Computed values

Be1 Ge2 N4 Zn1 (No. 82), electron trapped by its own lattice distortion by r²SCAN (remark: no self-trapped carrier was found) => trapping energy 0.00 eV
amorphous germanium-arsenic-antimony-selenium (31 at.% Ge, 11 at.% As, 16 at.% Sb and 42 at.% Se) by r²SCAN+rVV10 (remark: a learned potential made the glass; this method failed its lab check; its conductivities tend to be low) => Allen-Feldman thermal conductivity (100 K) 0.155 W/(m K), Allen-Feldman thermal conductivity (150 K) 0.164 W/(m K), Allen-Feldman thermal conductivity (200 K) 0.168 W/(m K), Allen-Feldman thermal conductivity (250 K) 0.170 W/(m K), Allen-Feldman thermal conductivity (400 K) 0.173 W/(m K), Allen-Feldman thermal conductivity (500 K) 0.173 W/(m K)
Br1 Cl5 Cs2 Ge1 (No. 107) by HISS => calculated band gap 3.78 eV
NaMgBO3 (C2/c), (111) surface by r²SCAN => surface energy 1.01 J/m²
Cu2 Ga1 Te4 Y1 (No. 10) by optPBE-vdW => formation energy -0.46 eV per atom
Sn2Se3 (tin sesquiselenide) (No. 164) by r²SCAN+rVV10 => calculated band gap 0.00 eV
Ca1 Se3 V1 (No. 62) by PBEsol+DMFT => largest lasting moment of a d shell in the paramagnet 1.158 μB, largest instantaneous moment of a d shell 2.066 μB, mass enhancement of the quasiparticles 2.142
Fe9 Se8 (No. 99) by r²SCAN => net magnetic moment 0.00 μB per atom
Sb2O3 (diantimony trioxide) (No. 56), O self-interstitial by r²SCAN with HSE06 band edges (remark: further charges may be stable) => transition level above valence band (0/-2) 1.51 eV, transition level below conduction band (0/-2) 1.68 eV
Ba1 O6 Sr5 (No. 12), at a temperature of 300 K by r²SCAN => median free path (heat carriers) 56 nm, median speed (heat carriers) 3.0 km/s, median lifetime (heat carriers) 16 ps
Ag1 In5 Y6 (No. 65) by r²SCAN => nearest neighbours (Y–In) 3.18 Å, nearest neighbours (Y–Ag) 3.20 Å
HfTaV4 (F-43m) by r²SCAN => formation energy -0.02 eV per atom